First-principles data

When alpha′-Ag3In [Pm-3m] is calculated with PBE, the unit cell volume (Z = 1) is 76.02 Å³ and the volume per atom is 19.01 Å³.
When SrMn$_2$As$_2$ [No. 164] is calculated with PBEsol, the unit cell volume is 105.7 Å³ and the number of formula units Z is 1.
We ran PBE+U on SrAgCoF$_6$ [No. 9] and found that its unit cell volume is 576.7 Å³, its number of atoms in the cell is 36 and its volume per atom is 16.02 Å³.
When ZnTiNb$_2$O$_8$ [No. 3] is calculated with r2SCAN+rVV10, the unit cell volume (Z = 1) is 131.3 Å³.